First-principles data

| crystal | symmetry | theory | result |
|---|---|---|---|
| Ti₂MnCoRh₂Ga₂ | No. 115 | r²SCAN | average Bader volume per Ti atom 9.6 Å^3; average Bader volume per Mn atom 12.9 Å^3; average Bader volume per Co atom 13.2 Å^3; average Bader volume per Rh atom 19.1 Å^3; average Bader volume per Ga atom 13.4 Å^3 |
| Ca8Bi5S | I-4 | r²SCAN+rVV10 | average Bader volume per Ca atom 15.6 Å^3; average Bader volume per Bi atom 52.1 Å^3; average Bader volume per S atom 38.3 Å^3 |
| C₅H₉NO | No. 14 | r²SCAN+rVV10 | average Bader volume per C atom 8.0 Å^3; average Bader volume per H atom 5.9 Å^3; average Bader volume per O atom 17.2 Å^3; average Bader volume per N atom 10.8 Å^3 |
| YRhPtIn | No. 216 | r²SCAN | average Bader volume per Y atom 13.3 Å^3; average Bader volume per Rh atom 20.6 Å^3; average Bader volume per Pt atom 23.6 Å^3; average Bader volume per In atom 17.0 Å^3 |
| C₁₂H₆Cl₄ | No. 15 | r²SCAN+rVV10 | average Bader volume per C atom 10.2 Å^3; average Bader volume per H atom 6.3 Å^3; average Bader volume per Cl atom 29.4 Å^3 |
| ZrCoAu | No. 63 | r²SCAN | average Bader volume per Zr atom 13.6 Å^3; average Bader volume per Co atom 15.6 Å^3; average Bader volume per Au atom 21.2 Å^3 |
| TiRhGe | No. 189 | r²SCAN | average Bader volume per Ti atom 10.5 Å^3; average Bader volume per Rh atom 18.3 Å^3; average Bader volume per Ge atom 16.4 Å^3 |
| Mg₄NbRh₅ | No. 123 | r²SCAN | average Bader volume per Mg atom 5.2 Å^3; average Bader volume per Nb atom 12.7 Å^3; average Bader volume per Rh atom 23.6 Å^3 |
| FeCoGe₄ | No. 65 | r²SCAN | average Bader volume per Fe atom 12.4 Å^3; average Bader volume per Co atom 12.8 Å^3; average Bader volume per Ge atom 18.6 Å^3 |
| MnNiPdAl | No. 216 | r²SCAN | average Bader volume per Mn atom 10.8 Å^3; average Bader volume per Ni atom 15.1 Å^3; average Bader volume per Pd atom 20.4 Å^3; average Bader volume per Al atom 7.0 Å^3 |
| CsRbSiTe₃ | No. 12 | r²SCAN+rVV10 | average Bader volume per Cs atom 41.7 Å^3; average Bader volume per Rb atom 30.9 Å^3; average Bader volume per Si atom 16.3 Å^3; average Bader volume per Te atom 54.1 Å^3 |
| BaRhAgSb2 | P4/nmm | r²SCAN+rVV10 | average Bader volume per Ba atom 25.7 Å^3; average Bader volume per Rh atom 21.8 Å^3; average Bader volume per Ag atom 22.2 Å^3; average Bader volume per Sb atom 26.6 Å^3 |